{"compound": "SrRu2O4", "space_group": "I41/amd", "method": "PET-MAD, harmonic, on a structure that the potential relaxed and DFT didn't", "ratio of the lowest phonon gap's upper edge to its lower (1 if there is no gap) by a learned potential": 1.04, "zero-point energy by a learned potential [meV per atom]": 59.8, "vibrational entropy at 298 K by a learned potential [J/(mol K)]": 151.2}
{"compound": "Ti3Fe4Zn", "space_group": "P4/mmm", "method": "r2SCAN", "energy above hull [meV/atom]": 116, "cohesive energy [eV/atom]": 4.39, "states at Fermi level [per eV per atom]": 0.50, "unenhanced Sommerfeld coefficient [mJ/(mol K²)]": 9.52, "density [g/cm³]": 6.66}
{"compound": "AlNiCo3Si3", "space_group": "No. 6", "method": "r2SCAN+DMFT at 600 K with a fixed double counting", "magnetic ions' share of the states at the poorer edge of the gap by DMFT, taken as 0 if there is no gap or a wide band sets it [%]": 0.00, "electronic heat capacity coefficient by DMFT [mJ/(mol K²)]": 19.2}
{"compound": "TiRhCu2", "space_group": "I4/mmm", "system": "(100) surface, 5.3 Å film", "method": "PBEsol+DMFT", "electronic heat capacity coefficient γ [mJ/(mol K²)]": 11.224}
{"compound": "ZnMgS2", "space_group": "No. 122", "method": "r2SCAN", "isochoric heat capacity (50 K) [J/(mol K)]": 20.0, "isochoric heat capacity (100 K) [J/(mol K)]": 46.8, "isochoric heat capacity (200 K) [J/(mol K)]": 77.6, "isochoric heat capacity (298 K) [J/(mol K)]": 88.4, "isochoric heat capacity (600 K) [J/(mol K)]": 96.8, "isochoric heat capacity (1000 K) [J/(mol K)]": 98.8}
{"compound": "B-Al-O-N glass (cation ratio B:Al = 63:37, N/(N+O) = 0.24)", "method": "r2SCAN+rVV10", "remark": "a learned potential made the glass", "vibrational entropy at 300 K [k_B per atom]": 1.40, "zero-point energy [meV/atom]": 119}
{"compound": "Cr3Ge", "space_group": "No. 225", "method": "PBEsol+DMFT", "electronic heat capacity coefficient γ [mJ/(mol K²)]": 16.040}
{"compound": "SnGaCu2Te4", "space_group": "No. 121", "method": "r2SCAN+rVV10", "energy above hull [meV/atom]": 75, "cohesive energy [eV/atom]": 3.28, "states at Fermi level [per eV per atom]": 0.32, "unenhanced Sommerfeld coefficient [mJ/(mol K²)]": 6.08, "density [g/cm³]": 5.88, "formation energy with spin-orbit coupling [eV/atom]": -0.175}
{"compound": "Ni2CaSrP2", "space_group": "No. 164", "method": "r2SCAN", "energy above hull [meV/atom]": 30, "cohesive energy [eV/atom]": 4.31, "states at Fermi level [per eV per atom]": 0.66, "unenhanced Sommerfeld coefficient [mJ/(mol K²)]": 9.36, "density [g/cm³]": 4.53}
{"compound": "NbMoS4", "space_group": "No. 187", "method": "PBEsol+DMFT", "electronic heat capacity coefficient γ [mJ/(mol K²)]": 6.966}
{"compound": "CuPd3Pt2", "space_group": "No. 123", "method": "PBEsol+DMFT", "electronic heat capacity coefficient γ [mJ/(mol K²)]": 18.714}
{"compound": "MnGeB2O6", "space_group": "No. 148", "method": "r2SCAN+U", "isochoric heat capacity (50 K) [J/(mol K)]": 12, "isochoric heat capacity (100 K) [J/(mol K)]": 48, "isochoric heat capacity (200 K) [J/(mol K)]": 111, "isochoric heat capacity (298 K) [J/(mol K)]": 152, "isochoric heat capacity (600 K) [J/(mol K)]": 209, "isochoric heat capacity (1000 K) [J/(mol K)]": 232}
{"compound": "Ga5PdLa", "space_group": "No. 123", "method": "r2SCAN", "energy above hull [meV/atom]": 119, "cohesive energy [eV/atom]": 3.69, "states at Fermi level [per eV per atom]": 0.41, "unenhanced Sommerfeld coefficient [mJ/(mol K²)]": 6.79, "density [g/cm³]": 7.10}
{"compound": "Ru3V2Nb", "space_group": "No. 123", "method": "r2SCAN", "cohesive energy [eV/atom]": 6.10, "states at Fermi level [per eV per atom]": 0.70, "unenhanced Sommerfeld coefficient [mJ/(mol K²)]": 9.90, "density [g/cm³]": 9.69}
{"compound": "FeIr6Cu", "space_group": "P4/mmm", "method": "PBEsol+DMFT", "electronic heat capacity coefficient γ [mJ/(mol K²)]": 29.936}
{"compound": "bazirite (ZrBaSi3O9)", "method": "r2SCAN", "vibrational entropy (50 K) [J/(mol K)]": 21, "vibrational entropy (100 K) [J/(mol K)]": 67, "vibrational entropy (200 K) [J/(mol K)]": 161, "vibrational entropy (298 K) [J/(mol K)]": 244, "vibrational entropy (600 K) [J/(mol K)]": 433, "vibrational entropy (1000 K) [J/(mol K)]": 596}
{"compound": "WP", "space_group": "P-6m2", "method": "r2SCAN", "energy above hull [meV/atom]": 0.0, "cohesive energy [eV/atom]": 6.10, "states at Fermi level [per eV per atom]": 0.36, "unenhanced Sommerfeld coefficient [mJ/(mol K²)]": 1.68, "density [g/cm³]": 12.34, "formation energy with spin-orbit coupling [eV/atom]": -0.390, "observed": "WP (MnP type, Pnma): density = 12.06 g/cm³ (direct density measurement)"}
{"compound": "NiAsSe", "space_group": "No. 198", "method": "r2SCAN", "vibrational entropy (50 K) [J/(mol K)]": 6.0, "vibrational entropy (100 K) [J/(mol K)]": 26.4, "vibrational entropy (200 K) [J/(mol K)]": 65.4, "vibrational entropy (298 K) [J/(mol K)]": 92.4, "vibrational entropy (600 K) [J/(mol K)]": 142.8, "vibrational entropy (1000 K) [J/(mol K)]": 180.6}
{"compound": "Mo3Ti3Ge2Si", "space_group": "No. 189", "method": "PBEsol+DMFT", "electronic heat capacity coefficient γ [mJ/(mol K²)]": 21.582}
{"compound": "PtInSn", "space_group": "F-43m", "method": "r2SCAN", "energy above hull [meV/atom]": 0.0, "cohesive energy [eV/atom]": 4.34, "states at Fermi level [per eV per atom]": 0.30, "unenhanced Sommerfeld coefficient [mJ/(mol K²)]": 2.10, "density [g/cm³]": 10.72, "formation energy with spin-orbit coupling [eV/atom]": -0.541}
{"compound": "La2NiSi3", "space_group": "Pmm2", "method": "PBEsol+DMFT", "electronic heat capacity coefficient γ [mJ/(mol K²)]": 7.122}
{"compound": "Al2Fe6N", "space_group": "No. 123", "method": "PBEsol+DMFT", "electronic heat capacity coefficient γ [mJ/(mol K²)]": 143.01}
{"compound": "YPt7P2", "space_group": "I4/mmm", "method": "r2SCAN", "energy above hull [meV/atom]": 63, "cohesive energy [eV/atom]": 5.76, "states at Fermi level [per eV per atom]": 0.35, "unenhanced Sommerfeld coefficient [mJ/(mol K²)]": 8.2, "density [g/cm³]": 15.63, "formation energy with spin-orbit coupling [eV/atom]": -0.653}
{"compound": "Ti3Cr2Ge3", "space_group": "P63/mcm", "method": "r2SCAN", "energy above hull [meV/atom]": 30, "cohesive energy [eV/atom]": 4.56, "states at Fermi level [per eV per atom]": 0.87, "unenhanced Sommerfeld coefficient [mJ/(mol K²)]": 16.40, "density [g/cm³]": 6.40}
{"compound": "Ni5GeAs", "space_group": "No. 123", "method": "r2SCAN", "energy above hull [meV/atom]": 11, "cohesive energy [eV/atom]": 4.52, "states at Fermi level [per eV per atom]": 0.60, "unenhanced Sommerfeld coefficient [mJ/(mol K²)]": 9.80, "density [g/cm³]": 8.78}
{"compound": "NbSiC2", "space_group": "P63mc", "method": "PBEsol+DMFT", "electronic heat capacity coefficient γ [mJ/(mol K²)]": 4.428}
{"compound": "Sc4CoPd3", "space_group": "P4/mmm", "method": "r2SCAN", "energy above hull [meV/atom]": 7, "cohesive energy [eV/atom]": 4.91, "states at Fermi level [per eV per atom]": 0.51, "unenhanced Sommerfeld coefficient [mJ/(mol K²)]": 9.60, "density [g/cm³]": 6.68}
{"compound": "AlSrAs", "space_group": "No. 62", "method": "r2SCAN+rVV10", "energy above hull [meV/atom]": 62, "cohesive energy [eV/atom]": 3.85, "states at Fermi level [per eV per atom]": 0.07, "unenhanced Sommerfeld coefficient [mJ/(mol K²)]": 0.51, "density [g/cm³]": 4.04}
{"compound": "Au4CeSi2", "space_group": "No. 65", "method": "r2SCAN", "energy above hull [meV/atom]": 0.0, "cohesive energy [eV/atom]": 4.36, "states at Fermi level [per eV per atom]": 0.34, "unenhanced Sommerfeld coefficient [mJ/(mol K²)]": 5.67, "density [g/cm³]": 12.41, "formation energy with spin-orbit coupling [eV/atom]": -0.516}
{"compound": "CuPt2Ta", "space_group": "No. 59", "method": "r2SCAN", "energy above hull [meV/atom]": 0.0, "cohesive energy [eV/atom]": 6.45, "states at Fermi level [per eV per atom]": 0.36, "unenhanced Sommerfeld coefficient [mJ/(mol K²)]": 3.36, "density [g/cm³]": 17.8, "formation energy with spin-orbit coupling [eV/atom]": -0.634}
{"compound": "cubic K2SiH6", "method": "r2SCAN", "remark": "doubtful", "mean linear thermal expansion coefficient at 300 K [10⁻⁶/K]": 36.97, "mean Grüneisen parameter at 300 K": 1.600, "heat capacity at constant pressure at 300 K [J/(mol K)]": 108.54, "entropy at 298.15 K [J/(mol K)]": 124.47}
{"compound": "doubly substituted Ni3Sn2 (Ni → Ag at 4 of 12 Ni sites, Sn → Zn at 1 of 8 Sn sites)", "method": "r2SCAN", "remark": "it fails the test of stability", "volume change on forming from the elements [%]": -8.62, "heat of formation [eV/atom]": -0.129, "energy above competing phases [eV/atom]": 0.088}